DFT results

crystal, space group, functional, result
epsilon-FeSi, -, PBE0, unit cell volume (Z = 4) 90.80 Å³; volume per atom 11.35 Å³
monoclinic ordered Ge₀.₈₇₅Sn₀.₁₂₅, Cm, PET-OMat-S (machine-learned potential), unit cell volume (16 atoms) 407.6 Å³
hexagonal ordered SrAl₀.₇₅Ga₀.₂₅Ge, P-6m2, r²SCAN, unit cell volume (12 atoms) 303.9 Å³
orthorhombic SrWO₄, Cmc2₁, PET-OMat-S (machine-learned potential), unit cell volume (24 atoms) 343.1 Å³
orthorhombic TiOI, Pmmn, r2SCAN+U+rVV10, unit cell volume (6 atoms) 129.8 Å³
tetragonal HfZnAl₂, P4/mmm, PET-OMat-S (machine-learned potential), unit cell volume (4 atoms) 66.86 Å³
MoNi2Cu, P4/mmm, MS-B86bl, unit cell volume 47.82 Å³; number of formula units Z 1; volume per atom 11.95 Å³
monoclinic Na₂EuGe₆O₁₄, C2, r²SCAN, unit cell volume (Z = 2) 575.9 Å³